Simulation summary

## hexagonal LiY₃SiSe₆S (No. 173)
r2SCAN+rVV10 results
algebraically smallest principal piezoelectric strain constant under a polar-axis field: -44.5 pC/N
maximum thickness-shear electromechanical coupling coefficient k²: 33.6 %
maximum effective transverse piezoelectric coefficient e31,f: 2.31 C m⁻²
maximum energy harvesting figure of merit e31,f²/ε: 22.1 GPa

## trigonal BaGaO(BO₃) (No. 143)
PBEsol results
algebraically smallest principal piezoelectric strain constant under a polar-axis field: -11.2 pC/N
maximum thickness-shear electromechanical coupling coefficient k²: 33.2 %
maximum effective transverse piezoelectric coefficient e31,f: 1.53 C m⁻²
maximum energy harvesting figure of merit e31,f²/ε: 14.2 GPa